Computed values

Bi₃Sc₄Te in Cmmm | DFT-r2SCAN | Drude plasma energy: 3.2 eV | root mean square electron velocity on the Fermi surface: 0.57 ×10⁶ m/s | logarithmic moment ωln of the Eliashberg function: 16 meV | λ-weighted rms phonon frequency √⟨ω²⟩: 19 meV | λ⟨ω²⟩: 66 meV² | energy below which phonons contribute 50% of the EPC constant λ: 20 meV